## Fr2NaAmI6 [Fm-3m]
r2SCAN+rVV10 results
first-neighbor distance r(Am–I): 3.06 Å
first-neighbor distance r(Na–I): 3.06 Å
first-neighbor distance r(Fr–I): 4.33 Å

## Ag3AlF6 [C2/m]
r2SCAN results
first-neighbor distance r(Al–F): 1.81 Å
first-neighbor distance r(Ag–F): 2.30 Å

## TiRh5Ga2 [I4/mmm]
r2SCAN results
first-neighbor distance r(Rh–Ga): 2.56 Å
Rh–Rh nearest-neighbor distance: 2.71 Å
first-neighbor distance r(Ti–Rh): 2.71 Å

## tetragonal Ag<sub>4</sub>Au<sub>4</sub>Al [I4/mmm]
r2SCAN results
first-neighbor distance r(Au–Al): 2.78 Å
Ag–Ag nearest-neighbor distance: 2.83 Å

## tetragonal SrGaN [P4/nmm]
r2SCAN results
first-neighbor distance r(Ga–N): 1.84 Å
first-neighbor distance r(Sr–N): 2.62 Å

## monoclinic C<sub>10</sub>H<sub>6</sub>Br<sub>2</sub>Cl<sub>2</sub>CuI<sub>2</sub>N<sub>2</sub> [C2/c]
r2SCAN+rVV10 results
first-neighbor distance r(C–H): 1.08 Å
first-neighbor distance r(C–N): 1.34 Å
C–C nearest-neighbor distance: 1.38 Å
first-neighbor distance r(C–Br): 1.88 Å
first-neighbor distance r(Cu–N): 2.00 Å
first-neighbor distance r(C–I): 2.09 Å

## CuNi3CaB [P6/mmm, No. 191]
r2SCAN results
first-neighbor distance r(Ni–B): 2.00 Å
first-neighbor distance r(Ni–Cu): 2.49 Å
first-neighbor distance r(Ca–Ni): 2.87 Å
first-neighbor distance r(Ca–Cu): 2.92 Å

## orthorhombic Sc<sub>5</sub>Rh<sub>6</sub>Sn [Cmmm]
r2SCAN results
first-neighbor distance r(Sc–Rh): 2.76 Å
first-neighbor distance r(Rh–Sn): 2.79 Å

## orthorhombic Cs<sub>2</sub>HgGaI<sub>3</sub> [Immm]
r2SCAN+rVV10 results
first-neighbor distance r(Hg–Ga): 2.55 Å
first-neighbor distance r(Ga–I): 3.04 Å
first-neighbor distance r(Cs–I): 3.79 Å

## Ag2W2O7 [P-1]
r2SCAN results
first-neighbor distance r(W–O): 1.71 Å
first-neighbor distance r(Ag–O): 2.20 Å

## MoHoSr2O6 [P21/c, No. 14]
r2SCAN+U results
first-neighbor distance r(Mo–O): 1.93 Å
first-neighbor distance r(Ho–O): 2.19 Å
first-neighbor distance r(Sr–O): 2.52 Å

## orthorhombic LiBaLaSe<sub>3</sub> [Cmcm]
r2SCAN+rVV10 results
first-neighbor distance r(Li–Se): 2.53 Å
first-neighbor distance r(La–Se): 2.98 Å
first-neighbor distance r(Ba–Se): 3.28 Å

## rhombohedral SrPtSi<sub>2</sub> [R-3m]
r2SCAN results
first-neighbor distance r(Pt–Si): 2.48 Å
first-neighbor distance r(Sr–Si): 3.17 Å

## orthorhombic NbV<sub>2</sub>As<sub>3</sub> [Pmc2<sub>1</sub>]
r2SCAN results
first-neighbor distance r(V–As): 2.42 Å
first-neighbor distance r(Nb–As): 2.63 Å

## monoclinic ZnSnSbAs [Cc]
r2SCAN+rVV10 results
first-neighbor distance r(Zn–As): 2.45 Å
first-neighbor distance r(Sn–As): 2.63 Å
first-neighbor distance r(Zn–Sb): 2.63 Å

## orthorhombic Ni<sub>5</sub>PdP<sub>2</sub> [Immm]
r2SCAN results
first-neighbor distance r(Ni–P): 2.14 Å
first-neighbor distance r(Pd–P): 2.66 Å

## Tl2SrCuBr5 [Cmc21]
r2SCAN+rVV10 results
first-neighbor distance r(Cu–Br): 2.41 Å
first-neighbor distance r(Sr–Br): 3.01 Å
first-neighbor distance r(Tl–Br): 3.24 Å

## orthorhombic BaAl<sub>4</sub>O<sub>7</sub> [Pnma]
r2SCAN results
first-neighbor distance r(Al–O): 1.72 Å
first-neighbor distance r(Ba–O): 2.76 Å

## Tl2GaVCl6 [P-1]
r2SCAN+U+rVV10 results
first-neighbor distance r(V–Cl): 2.39 Å
first-neighbor distance r(Ga–Cl): 2.85 Å
first-neighbor distance r(Tl–Cl): 3.20 Å

## monoclinic TiTa<sub>2</sub>NbC<sub>4</sub> [P2/m]
r2SCAN results
first-neighbor distance r(Ta–C): 2.21 Å
first-neighbor distance r(Ti–C): 2.21 Å
first-neighbor distance r(Nb–C): 2.23 Å

## tetragonal Ba<sub>2</sub>Pd<sub>4</sub>Ga<sub>3</sub>Sn [P-4m2]
r2SCAN results
first-neighbor distance r(Pd–Ga): 2.57 Å
first-neighbor distance r(Pd–Sn): 2.70 Å
first-neighbor distance r(Ba–Pd): 3.41 Å

## tetragonal NiIr<sub>2</sub>Zn<sub>4</sub> [I4/mmm]
r2SCAN results
first-neighbor distance r(Ir–Zn): 2.54 Å
first-neighbor distance r(Ni–Zn): 2.54 Å

## tetragonal Mn<sub>3</sub>RuPt<sub>12</sub> [P4/mmm]
r2SCAN results
first-neighbor distance r(Mn–Pt): 2.75 Å
Pt–Pt nearest-neighbor distance: 2.76 Å
first-neighbor distance r(Ru–Pt): 2.77 Å

## Mn2BrCl3 [C2/m]
r2SCAN+U+rVV10 results
first-neighbor distance r(Mn–Cl): 2.52 Å
first-neighbor distance r(Mn–Br): 2.67 Å